First-principles data

Formula; Symmetry; Functional; N(EF) [per eV per atom]
tetragonal scandium vanadium gallium nitride Sc2VGaN; P4/mmm, no. 123; r²SCAN; 0.47